{"compound": "Zn3MnO4", "space_group": "Pmmm", "method": "TASK", "highest spin moment of any atom [μ_B]": 4.495}
{"compound": "CrRhSn2", "space_group": "P4/mmm", "method": "DFT (r2SCAN)", "formation energy from the elements [eV atom⁻¹]": -0.1}